Calculated properties

Within PET-OMat-S (machine-learned potential), In4GaSb5 (space group I-4) is found to have a unit cell volume (20 atoms) of 703.1 Å³. Y5Al3C4 (space group P4/mbm) was studied in r²SCAN, where its volume of the unit cell (Z = 2) equals 417.8 Å³ and its volume per atom equals 17.41 Å³. NaLiTe (space group P6_3mc) was studied in r2SCAN+rVV10, where its unit cell volume (Z = 2) equals 142.2 Å³. MgCo3Cr8O16 (space group P-4m2) was studied in PBE+U, where its volume of the conventional unit cell (Z = 1) equals 304.1 Å³ and its volume per atom equals 10.86 Å³.